Calculated properties

Q: What does DFT-HSE06 give for CsTiW2O8 [C2/m]?
A: The computed band-gap energy is 2.10 eV.

Q: What does DFT-r2SCAN give for ZrNbPd<sub>14</sub> [#123]?
A: The ε″ (interband, 0.5 eV) is 66, the ε″ (interband, 0.75 eV) is 47, the ε″ (interband, 1 eV) is 32, the ε″ (interband, 1.25 eV) is 28, the ε″ (interband, 1.5 eV) is 38 and the ε″ (interband, 2 eV) is 31.

Q: What does DFT-r2SCAN give for CsCl-type HfOs?
A: The volumetric mass density is 17.93 g/cm^3, the energy relative to competing phases is -236 meV/atom, the E<sub>coh</sub> is 8.01 eV per atom and the total DOS at the Fermi energy is 0.13 per eV per atom.

Task: estimate the DFT-r2SCAN result for RhCu<sub>3</sub>H [#160].
Answer: K<sub>0</sub> 178 GPa

Q: What does DFT-r2SCAN give for Fe12BP5 [P-62m]?
A: The shear modulus G is 108 GPa and the Young modulus is 278 GPa.

Q: What does DFT-r2SCAN give for AgCrHfS4 [P2]?
A: The Néel temperature T<sub>N</sub> is 45 K, the magnetic transition temperature (MFA) is 106 K, the paramagnetic Curie temperature θ<sub>p</sub> is 77 K, the energy width of the spin-wave spectrum is 29 meV, the highest magnon speed is 3.6 km/s and the minimum spin-wave velocity is 0.39 km/s.

Q: What does DFT-r2SCAN give for CoNiZnGa [#216]?
A: The real part ε<sub>1</sub> of the complex permittivity for 633 nm light is -8.2 and the Im(ε) at 633 nm is 19.

Task: estimate the DFT (LDA) result for H4SnP2F2 [C2/m].
Answer: softest optical mode frequency at q = 0 (negative if unstable) 32.46 1/cm